Calculated properties

PBEsol run on Ta2V2CN (Pm) finished: longitudinal speed of sound in a polycrystal = 6.254 km/s, transverse speed of sound in a polycrystal = 3.498 km/s, elastic Debye temperature = 506.6 K
PET-OMAD-S (machine-learned potential) run on half-Heusler HfPtGe finished: longitudinal speed of sound in a polycrystal = 4.249 km/s, transverse speed of sound in a polycrystal = 2.121 km/s, elastic Debye temperature = 265.6 K